Q: What does DFT-PBEsol give for MgCdZnS3 in Cm?
A: The volume of the conventional unit cell (Z = 2) is 264.4 Å³ and the volume per atom is 22.03 Å³.

Task: estimate the DFT (r2SCAN) result for Li2GeVO5 in P4/nmm.
Answer: unit cell volume 190.8 Å³ and number of formula units Z 2

Task: estimate the HSEsol result for Ca3AlN3 in P4/mmm.
Answer: cell volume 111.2 Å³ and number of formula units Z 1

Q: What does hybrid DFT (HSE06) give for La2In3AgS8 in Imm2?
A: The cell volume V (28 atoms) is 725.3 Å³.

Task: estimate the DFT-PBEsol result for Hf3ZrO in P3m1.
Answer: volume of the conventional unit cell (Z = 1) 90.10 Å³ and volume per atom 18.02 Å³

Q: What does EAM (force field) give for Fe4CoPtNi2 in P4/mmm?
A: The volume of the unit cell (Z = 1) is 92.10 Å³.

Q: What does DFT-PBE give for Al3Ga2P5 in I-4m2?
A: The conventional cell volume is 417.7 Å³ and the number of atoms in the cell is 20.

Q: What does SevenNet-l3i5 (machine-learned potential) give for SrPtNi4 in P-6m2?
A: The unit-cell volume (Z = 1) is 94.51 Å³.

Q: What does r2SCANh give for Rb2Li2BaNiAs2S2 in Pmma?
A: The unit cell volume (20 atoms) is 487.8 Å³.

Task: estimate the DFT (r2SCAN) result for PbSi2O5 in P21/c.
Answer: volume of the conventional unit cell (Z = 4) 505.3 Å³

Task: estimate the DFT (r2SCAN) result for Li2Be3Si in R-3m.
Answer: unit-cell volume (hexagonal axes, Z = 3) 198.9 Å³

Task: estimate the DFT (r2SCAN) result for Ba3Ti3O6(BO3)2 in P-62m.
Answer: unit-cell volume 255.8 Å³ and number of formula units Z 1

Task: estimate the MACE-MPA-0 (machine-learned potential) result for Zr2InN in R-3m.
Answer: cell volume V (hexagonal axes, Z = 3) 211.2 Å³

Task: estimate the CHGNet 0.3.0 (machine-learned potential) result for AlNi in R-3m.
Answer: volume of the conventional unit cell (hexagonal axes, Z = 3) 75.11 Å³

Task: estimate the rev-vdW-DF2 result for RuAsP in Pmn21.
Answer: unit-cell volume 96.19 Å³ and number of formula units Z 2

Task: estimate the DFT-PBEsol result for Sc5B2N7 in R3m.
Answer: unit cell volume (hexagonal axes) 499.9 Å³, number of atoms in the cell 42 and volume per atom 11.90 Å³

Task: estimate the DFT-PBE result for Sc3Zr2Bi3 in P63/mcm.
Answer: cell volume V 391.7 Å³ and number of formula units Z 2

Task: estimate the DFT (r2SCAN) result for CsIn(CO3)2 in R-3c.
Answer: cell volume (hexagonal axes, 60 atoms) 910.2 Å³

Q: What does rev-vdW-DF2 give for ScNbS4 in P2/m?
A: The unit cell volume (6 atoms) is 123.4 Å³ and the volume per atom is 20.57 Å³.

Task: estimate the DFT-PBEsol result for Rb2CuAgHfTe4 in C222.
Answer: unit cell volume (Z = 2) 575.8 Å³

Q: What does DFT (r2SCAN) give for Ag3Zn2Ga in Cmcm?
A: The unit-cell volume is 394.1 Å³ and the number of atoms in the cell is 24.

Task: estimate the rev-vdW-DF2 result for 1T-PtSe2.
Answer: cell volume 61.75 Å³, number of formula units Z 1 and volume per atom 20.58 Å³

Q: What does DFT (r2SCAN) give for EuNbF6 in R-3m?
A: The volume of the unit cell (hexagonal axes, Z = 3) is 501.1 Å³ and the volume per atom is 20.88 Å³.

Task: estimate the RPBE result for HfWO4 in P4/mmm.
Answer: cell volume V 63.72 Å³, number of atoms in the cell 6 and volume per atom 10.62 Å³

Task: estimate the DFT (LDA) result for WSTe in R3m.
Answer: unit cell volume (hexagonal axes) 181.1 Å³ and number of formula units Z 3

Task: estimate the r2SCAN+U result for Ba2NiMnO6 in Fm-3m.
Answer: cell volume 506.8 Å³, number of formula units Z 4 and volume per atom 12.67 Å³

Task: estimate the r2SCAN+U result for TaVO4 in I41md.
Answer: conventional cell volume 266.4 Å³, number of formula units Z 4 and volume per atom 11.10 Å³

Q: What does DFT (r2SCAN) give for Ta6Al7 in R-3m?
A: The volume of the unit cell (hexagonal axes, Z = 3) is 626.3 Å³ and the volume per atom is 16.06 Å³.

Task: estimate the DFT-PBEsol result for Ti2CN in P4/mmm.
Answer: unit-cell volume (Z = 1) 38.28 Å³

Task: estimate the DFT (r2SCAN) result for Li5BiO5 in C2/m.
Answer: unit-cell volume 231.2 Å³ and number of atoms in the cell 22

Task: estimate the TM result for Sr3SnSe4 in Cmmm.
Answer: volume of the conventional unit cell 474.3 Å³ and number of formula units Z 2

Task: estimate the hybrid DFT (HSE06) result for ordered Ba0.5Sr0.5PdGe3 in Amm2.
Answer: volume of the unit cell 423.0 Å³ and number of atoms in the cell 20